β-Ga2O3/β-Al1.5Ga0.5O3 on β-Al1.25Ga0.75O3(010) | a dielectric-dependent hybrid + SOC | electron barrier from the first layer into the second layer 1.58 eV | computed energy gap of the first layer 5.26 eV | computed energy gap of the second layer 7.00 eV
rock salt YS | r2SCAN | ħω_max 37 meV
film of tetragonal BaTe<sub>3</sub>(101) on hexagonal PbI<sub>2</sub>(0001) | r2SCAN+rVV10 with HSE06 band edges | hole barrier from the film into the substrate 0.918 eV | electron barrier from the substrate into the film 0.102 eV
AgNa<sub>2</sub>AsS<sub>4</sub> (I-4) | LDA | heat of formation -0.66 eV/atom
Pd<sub>6</sub>ThNd (P4/mmm) | r2SCAN | volume 18.2 Å³/atom
Ga<sub>9</sub>Fe<sub>2</sub>La (P6/mmm), neutral V<sub>Ga</sub> (10-fold site), 24-atom supercell, referenced to the pure elements | SevenNet-l3i5 (machine-learned potential) | formation energy 0.75 eV
NiFe<sub>15</sub> (Pm-3m) | r2SCAN + SOC | orbital contribution to the Ni magnetic moment with spins oriented along the a axis 0.062 μB
SrBa<sub>2</sub>Na<sub>3</sub>As<sub>2</sub>P (Amm2) | r2SCAN+rVV10 shifted to the HSE06 gap | computed excess of the optical onset over the energy gap 0.13 eV | direct absorption edge (α = 10 μm⁻¹) 2.29 eV | direct absorption coefficient at 589 nm 4.8 per μm | limiting efficiency of a 0.5-micrometre-thick solar cell based on the direct absorption spectrum 25.9 %
Ta3Mn8Ga (P3m1) | r2SCAN | net spin moment 0.00 Bohr magnetons per atom
BaHo2NiO5 (Immm) | r2SCAN+U | K/G 1.89 | compressional wave velocity 5.55 km/s | transverse sound velocity 3.09 km/s | mean acoustic wave velocity 3.44 km/s | characteristic Debye temperature Θ 431 K | glass limit of κ<sub>lat</sub> 1.2 W m⁻¹ K⁻¹
IrCoTi<sub>2</sub>Li<sub>2</sub>Ge<sub>2</sub> (P-4m2) | r2SCAN | conduction-band effective mass 4.00 mₑ
MgCa<sub>5</sub>S<sub>6</sub> (C2/m) | r2SCAN | electronic contribution to the dielectric constant 4.66 | ionic part of the relative permittivity 7.94 | index of refraction 2.16 | optical anisotropy Δn 0.001 | reflectivity below the band gap 0.135 | electronic dipole polarizability 35.0 Å³ per formula unit